{"formula": "ZrHfS2Te2", "sg": "Cm", "case": "2D sheet, 1 layer", "xc": "rVV10", "energy of cleavage [J/m2]": 0.39}
{"formula": "Zn2CdSe3", "sg": "P21/m", "case": "2D sheet, 1 layer", "xc": "rVV10", "energy of cleavage [J/m2]": 0.40}
{"formula": "Pt2HfS2Se4", "sg": "C2/m", "case": "2D sheet, 1 layer", "xc": "HSE06+D3", "energy of cleavage [J/m2]": 0.29}
{"formula": "MoTe2", "sg": "P-6m2", "case": "2D sheet, 2 layers", "xc": "r2SCAN+rVV10", "energy of cleavage [J/m2]": 0.28}
{"formula": "Te2As2S", "sg": "R-3m", "case": "2D sheet, 2 layers", "xc": "PET-OMat-S+D3(BJ) (machine-learned potential)", "energy of cleavage [J/m2]": 0.44}
{"formula": "PtHf2S3Se3", "sg": "Cm", "case": "2D sheet, 1 layer", "xc": "rVV10", "energy of cleavage [J/m2]": 0.42}
{"formula": "H2P2ZrO6", "sg": "P-3", "case": "2D sheet, 2 layers", "xc": "HSE06+D3", "energy of cleavage [J/m2]": 0.23}
{"formula": "Ga5InTeSe5", "sg": "Cm", "case": "2D sheet, 2 layers", "xc": "r2SCAN+rVV10", "energy of cleavage [J/m2]": 0.25}